First-principles data

PET-OMat-S (machine-learned potential) run on AsBa2SbSi in P2_1/m finished: cell volume (Z = 2) = 357.9 Å³
N12 run on ordered AuAl0.5Ga0.5O2 in R-3m finished: unit cell volume (hexagonal axes) = 274.7 Å³, number of atoms in the cell = 24
HSE06 hybrid DFT run on CuSeSn6Te in P-6 finished: cell volume V (Z = 1) = 234.9 Å³
r2SCAN+SOC run on BaBiBrZn in R-3m finished: unit cell volume (hexagonal axes, 24 atoms) = 836.1 Å³
r2SCAN0 run on Zr5Ge3 in P63/mcm finished: volume of the unit cell = 313.8 Å³, number of formula units Z = 2
r2SCAN meta-GGA run on Ba5Bi3O in I4/mcm finished: cell volume V = 1413 Å³, number of atoms in the cell = 36, volume per atom = 39.26 Å³
DFT (PBEsol) run on C2SiW in Pmn2_1 finished: cell volume V (Z = 2) = 91.68 Å³
BEEF-vdW run on Cd2PbSeSnTe3 in Pm finished: unit-cell volume = 290.5 Å³, number of formula units Z = 1